First-principles data

GeSi<sub>9</sub> [No. 82]
functional: PET-OMat-S (machine-learned potential)
volume of the unit cell (20 atoms): 413.9 Å³